Crystal, Symmetry, Functional, Remark, Formation enthalpy [eV/atom]
NiCuCl6, R-3, LDA, doubtful: it includes the strain energy of another functional's geometry, -0.58